We ran r2SCAN on Sr2Zn3In in Cm and found that its volume is 25 Å³/atom.
We ran r2SCAN on ordered RbNa0.5Li0.5S in #115 and found that its volume is 26 Å³/atom.